Computed values

With r²SCAN, we obtain for Co2NbY2 (Immm) an energy above hull of 64 meV/atom, a cohesive energy of 4.86 eV/atom, a states at Fermi level of 0.75 per eV per atom, an unenhanced Sommerfeld coefficient of 8.80 mJ/(mol K²) and a density of 6.63 g/cm³. Calculations on AlRu3Zr2 (P4/mmm) with r²SCAN yield an energy above hull of 26 meV/atom, a cohesive energy of 6.37 eV/atom, a states at Fermi level of 0.29 per eV per atom, an unenhanced Sommerfeld coefficient of 4.14 mJ/(mol K²) and a density of 8.86 g/cm³. Calculations on IrAgBi6 (C2/m) with r²SCAN+rVV10 yield an energy above hull of 112 meV/atom, a cohesive energy of 3.17 eV/atom, a states at Fermi level of 0.44 per eV per atom, an unenhanced Sommerfeld coefficient of 8.24 mJ/(mol K²), a density of 10.65 g/cm³ and a formation energy with spin-orbit coupling of 0.118 eV/atom. With r²SCAN, we obtain for Fe3Zr (P63/mmc) an energy above hull of 24 meV/atom, a cohesive energy of 5.05 eV/atom, a states at Fermi level of 0.50 per eV per atom, an unenhanced Sommerfeld coefficient of 4.72 mJ/(mol K²) and a density of 7.51 g/cm³. With r²SCAN, we obtain for Sc4Zn3Sn (R-3m) an energy above hull of 54 meV/atom, a cohesive energy of 3.44 eV/atom, a states at Fermi level of 0.67 per eV per atom, an unenhanced Sommerfeld coefficient of 12.64 mJ/(mol K²), a density of 5.28 g/cm³ and a formation energy with spin-orbit coupling of -0.469 eV/atom. Calculations on Ga4IrNi3Y2 (P-4m2) with r²SCAN yield an energy above hull of 19 meV/atom, a cohesive energy of 4.73 eV/atom, a states at Fermi level of 0.60 per eV per atom, an unenhanced Sommerfeld coefficient of 14.0 mJ/(mol K²), a density of 8.37 g/cm³ and a formation energy with spin-orbit coupling of -0.664 eV/atom. With r²SCAN, we obtain for Be3MnTi4 (P4/mmm) an energy above hull of 12 meV/atom, a cohesive energy of 4.33 eV/atom, a states at Fermi level of 0.38 per eV per atom, an unenhanced Sommerfeld coefficient of 7.12 mJ/(mol K²) and a density of 4.44 g/cm³. Calculations on Ir3NiGe4 (Pm) with r²SCAN yield an energy above hull of 0.0 meV/atom, a cohesive energy of 5.53 eV/atom, a states at Fermi level of 0.31 per eV per atom, an unenhanced Sommerfeld coefficient of 5.76 mJ/(mol K²), a density of 12.72 g/cm³ and a formation energy with spin-orbit coupling of -0.321 eV/atom. With r²SCAN, we obtain for Sc3Se2 (Pnma) an energy above hull of 20 meV/atom, a cohesive energy of 4.88 eV/atom, a states at Fermi level of 0.39 per eV per atom, an unenhanced Sommerfeld coefficient of 4.55 mJ/(mol K²) and a density of 4.87 g/cm³. With r²SCAN, we obtain for Cu3SeS2 (Cmcm) an energy above hull of 68 meV/atom, a cohesive energy of 3.55 eV/atom, a states at Fermi level of 0.28 per eV per atom, an unenhanced Sommerfeld coefficient of 3.96 mJ/(mol K²) and a density of 5.14 g/cm³. With r²SCAN, we obtain for Rh5CrP (P4/mmm) an energy above hull of 78 meV/atom, a cohesive energy of 5.24 eV/atom, a states at Fermi level of 0.79 per eV per atom, an unenhanced Sommerfeld coefficient of 13.02 mJ/(mol K²) and a density of 10.31 g/cm³. With r²SCAN, we obtain for Hf6CuTe2 (P-62m) an energy above hull of 20 meV/atom, a cohesive energy of 5.60 eV/atom, a states at Fermi level of 0.38 per eV per atom, an unenhanced Sommerfeld coefficient of 8.10 mJ/(mol K²), a density of 12.42 g/cm³ and a formation energy with spin-orbit coupling of -0.415 eV/atom. With r²SCAN, we obtain for Ga4Rh5Nb (P4/mmm) an energy above hull of 9 meV/atom, a cohesive energy of 5.20 eV/atom, a states at Fermi level of 0.31 per eV per atom, an unenhanced Sommerfeld coefficient of 7.4 mJ/(mol K²) and a density of 10.56 g/cm³. Calculations on V6MnNi (P4/mmm) with r²SCAN yield an energy above hull of 63 meV/atom, a cohesive energy of 4.57 eV/atom, a states at Fermi level of 0.75 per eV per atom, an unenhanced Sommerfeld coefficient of 14.08 mJ/(mol K²) and a density of 6.90 g/cm³. With r²SCAN, we obtain for Mn3Pt12Si (P4/mmm) an energy above hull of 71 meV/atom, a cohesive energy of 5.62 eV/atom, a states at Fermi level of 0.70 per eV per atom, an unenhanced Sommerfeld coefficient of 26.2 mJ/(mol K²), a density of 17.7 g/cm³ and a formation energy with spin-orbit coupling of -0.442 eV/atom. With r²SCAN, we obtain for LaYAlSi (Amm2) an energy above hull of 32 meV/atom, a cohesive energy of 4.75 eV/atom, a states at Fermi level of 0.51 per eV per atom, an unenhanced Sommerfeld coefficient of 4.84 mJ/(mol K²) and a density of 4.58 g/cm³.